[r2SCAN+rVV10] Ba3Bi2Sb4 (space group C2/m): avg. Im ε_inter for λ from 800 to 2500 nm = 28
[r2SCAN+U] MnGaAlO4 (space group Cmcm), at 600 K: 50% quantile of the κ_L-weighted phonon frequency distribution for a 100 nm grain size = 102 cm-1, 90% quantile of the κ_L-weighted phonon frequency distribution for a 100 nm grain size = 266 cm-1
[r²SCAN] Y3ScAl4 (space group P4/mmm): heat of formation = -0.44 eV/atom
[r2SCAN with spin–orbit coupling] Sr3Ga2N4 (space group C2/c), holes: Seebeck coefficient (1e+18 cm⁻³ doping, 300 K) = 535 μV K⁻¹, Seebeck coefficient (1e+19 cm⁻³ doping, 300 K) = 339 μV K⁻¹, Seebeck coefficient (1e+20 cm⁻³ doping, 300 K) = 163 μV K⁻¹, Seebeck coefficient (1e+21 cm⁻³ doping, 300 K) = 47 μV K⁻¹
[LDA] GaO6SSb (space group P312) (remark: doubtful: it includes the strain energy of another functional's geometry): heat of formation = -1.57 eV/atom
[r²SCAN] Au2Mg2Zn (space group Immm): width of the hyperbolic frequency range = 0.00 eV, avg. Im ε_inter for λ from 800 to 2500 nm = 24
[r2SCANh] BiNbO4 (space group Cc): heat of formation = -2.27 eV/atom
[HSE06] Nb2O6Sr (space group Pbcn): lattice thermal conductivity along the a axis at 300 K from the Boltzmann transport equation with HSE06 = 2.77 W/(m·K), BTE-calculated LTC along the b axis at 300 K using HSE06 = 2.17 W/(m·K), lattice thermal conductivity along the c axis at 300 K (BTE, HSE06) = 4.79 W/(m·K), phonon mean free path at 50% cumulative lattice thermal conductivity at 300 K (BTE, HSE06) = 18.4 nm, orientation-averaged phonon thermal conductivity at 300 K excluding phonon-isotope scattering (BTE with the HSE06 hybrid functional) = 3.27 W/(m·K), relative weight of the four-phonon channel in the scattering of phonons that carry heat, from HSE06-based Boltzmann transport at 300 K = 6.8 %